compound & space group & system & method & volume per atom [Å3/atom] \\
\hline
Ba2BiFeO6 & Fm-3m, cubic & - & r2SCAN+U & 14 \\
Al6WO12 & R-3 & - & MACE-MPA-0 (machine-learned potential) & 9 \\
MgZn2S3 & P3m1, trigonal & -0.5% biaxial strain in the (0001) plane & LDA & 20 \\
CuBe3GaO5 & R3m & - & HSEsol & 8 \\
B2NP & P-4m2 & - & vdW-DF3-opt2 & 9 \\
Mn2HfTaO8 & Cmmm & - & r2SCAN+U & 11 \\
ScPd2Au & P4/mmm, tetragonal & - & r2SCAN+rVV10 & 16 \\
BaLaTe2 & P4/mmm & - & LAK & 40 \\